First-principles data

1. PdHgNa4F8 in Cmmm, No. 65: DFT (r2SCAN) magnetic moment per formula unit 0.00 μB
2. AlRuLa2O6 in P4/mmm, No. 123: DFT (PBE) (remark: another spin order may be lower) net moment per formula unit 0.58 μB
3. CoBiGeO5 in Pbam, No. 55: r2SCAN+U+rVV10 M_tot 0.00 μB per formula unit
4. Sr4Bi2O in I4mm: r2SCAN+rVV10 total spin moment 0.00 μB per formula unit